First-principles data

SrPbHf2S6 in Imm2 / MACE-MPA-0 (machine-learned potential) / cell volume (Z = 2): 477.1 Å³
W$_2$In$_3$Se$_7$ in P-6, #174 / vdW-DF3-opt2 / cell volume (24 atoms): 612.7 Å³ / volume per atom: 25.53 Å³
BiCs$_4$Br$_3$ in Imma, #74 / HSE06+D3 / cell volume (32 atoms): 1269 Å³ / volume per atom: 39.66 Å³
GaCo$_3$Fe$_2$ in P-3m1, #164 / DFT (r2SCAN) / cell volume: 68.58 Å³ / number of atoms in the cell: 6
BiSn$_2$ScO$_6$ in Imm2, #44 / PET-OMat-S+D3(BJ) (machine-learned potential) / cell volume: 300.1 Å³ / number of atoms in the cell: 20
MoSeTe in P6$_3$mc, #186 / rev-vdW-DF2 / cell volume (Z = 2): 136.6 Å³
K$_3$TeI$_7$ in Cm, #8 / r2SCAN+rVV10 / cell volume (22 atoms): 954.4 Å³
Sc4C2STe in Amm2 / DFT-PBEsol / cell volume (16 atoms): 259.3 Å³ / volume per atom: 16.20 Å³